Crystal	Symmetry	Functional	Result
strontium silver zirconium fluoride (SrAg2ZrF8)	Pmmm, #47	r²SCAN	average Bader volume of Ag 19.6 Å3; average Bader volume of Sr 16.2 Å3; average Bader volume of Zr 9.8 Å3; average Bader volume of F 13.7 Å3
Ag2Hf3OF12	R-3m	r²SCAN	average Bader volume of Ag 19.5 Å3; average Bader volume of Hf 9.2 Å3; average Bader volume of O 12.4 Å3; average Bader volume of F 12.2 Å3
Pd4AuAl intermetallic	C2/m, #12	r²SCAN	average Bader volume of Pd 16.5 Å3; average Bader volume of Au 17.8 Å3; average Bader volume of Al 6.7 Å3
Sc4Ag2InGa intermetallic	R-3m, #166	r²SCAN	average Bader volume of Sc 12.4 Å3; average Bader volume of Ag 27.0 Å3; average Bader volume of In 30.1 Å3; average Bader volume of Ga 28.8 Å3
Zn3Al5 intermetallic	P-1, #2	r²SCAN	average Bader volume of Zn 18.2 Å3; average Bader volume of Al 14.7 Å3
Tl2CaSe2O6	C2/m, #12	r2SCAN+rVV10	average Bader volume of Tl 28.1 Å3; average Bader volume of Ca 12.0 Å3; average Bader volume of Se 14.9 Å3; average Bader volume of O 15.5 Å3
Ag3Au5	Cmmm	r²SCAN	average Bader volume of Ag 15.5 Å3; average Bader volume of Au 18.5 Å3
Rb2PdPoO6	P-3m1	r²SCAN	average Bader volume of Rb 26.7 Å3; average Bader volume of Pd 11.3 Å3; average Bader volume of Po 13.7 Å3; average Bader volume of O 17.0 Å3
CaB2F8	R-3, #148	r2SCAN+rVV10	average Bader volume of Ca 11.8 Å3; average Bader volume of B 1.0 Å3; average Bader volume of F 13.5 Å3
lanthanum aluminum selenide (La5AlSe4)	I4/m, #87	r2SCAN+rVV10	average Bader volume of La 24.3 Å3; average Bader volume of Al 36.6 Å3; average Bader volume of Se 33.3 Å3
IrAgZn2	P4/mmm	r²SCAN	average Bader volume of Ir 19.5 Å3; average Bader volume of Ag 15.8 Å3; average Bader volume of Zn 10.9 Å3
NbRb2O2F3	Pnma, #62	r²SCAN	average Bader volume of Rb 25.1 Å3; average Bader volume of Nb 9.1 Å3; average Bader volume of O 16.5 Å3; average Bader volume of F 15.6 Å3
La6GeP2S3	C2/m	r2SCAN+rVV10	average Bader volume of La 22.8 Å3; average Bader volume of Ge 34.4 Å3; average Bader volume of P 32.1 Å3; average Bader volume of S 29.8 Å3
calcium zinc titanium oxide (CaZnTi2O6)	C2/c, #15	r²SCAN	average Bader volume of Ca 12.3 Å3; average Bader volume of Zn 11.6 Å3; average Bader volume of Ti 7.8 Å3; average Bader volume of O 16.2 Å3
V5Cr6Mn intermetallic	Cmmm, #65	r²SCAN	average Bader volume of V 11.6 Å3; average Bader volume of Cr 13.7 Å3; average Bader volume of Mn 13.9 Å3
Li2S2O7	Pnma, #62	r²SCAN	average Bader volume of Li 3.2 Å3; average Bader volume of S 3.7 Å3; average Bader volume of O 16.7 Å3